NaPO3NH3 (P63), N on O's site by HSE → trap level Et − Ev (+1/0) 1.48 eV, trap depth Ec − Et (+1/0) 5.58 eV, trap level Et − Ev (0/-1) 2.19 eV, trap depth Ec − Et (0/-1) 4.88 eV
kyanite-type Al2GeO5, vacant O site (VO), site 2i at 0.25 0.51 0.73 by DD-RSH-CAM (remark: further charges may be stable) → trap level Et − Ev (+2/0) 4.19 eV, trap depth Ec − Et (+2/0) 3.93 eV
Sr5Ti2N6 (No. 15), vacant N site (VN), site 8f at 0.06 0.48 0.38 by r²SCAN with HSE06 band edges → trap level Et − Ev (+2/+1) 1.18 eV, trap depth Ec − Et (+2/+1) 1.41 eV, trap level Et − Ev (+1/0) 2.41 eV, trap depth Ec − Et (+1/0) 0.18 eV
BiCuOSe (No. 129), H interstitial defect (H(i)) by r²SCAN with HSE06 band edges (remark: further charges may be stable) → trap level Et − Ev (+1/-1) 1.04 eV, trap depth Ec − Et (+1/-1) 0.09 eV
BaAgTeF (No. 129), vacant Te site (VTe) by r²SCAN+rVV10 with HSE06 band edges → trap level Et − Ev (-1/-2) 2.21 eV, trap depth Ec − Et (-1/-2) 0.31 eV
β-Si3N4, P–Si complex (PSi–SiN) by PBE0 (remark: P_Si–Si_N(-1) can rearrange into a lower defect; P_Si–Si_N(-2) can rearrange into a lower defect; P_Si–Si_N can rearrange into a lower defect) → trap level Et − Ev (-1/-2) 5.29 eV
trigonal LiNbO3, Co at the Li position (CoLi) by HSE (remark: further charges may be stable) → trap level Et − Ev (+1/0) 4.41 eV, trap depth Ec − Et (+1/0) 0.71 eV
BaCaMgAsP (Cmc21), O on As's site by DD-RSH-CAM (remark: further charges may be stable) → trap level Et − Ev (+1/0) 1.45 eV, trap depth Ec − Et (+1/0) 0.02 eV